DFT results

| compound | symmetry | functional | theoretical E_g [eV] |
|---|---|---|---|
| La2IrRu2Ni | C2/m | PBEsol+DMFT | 0.00 |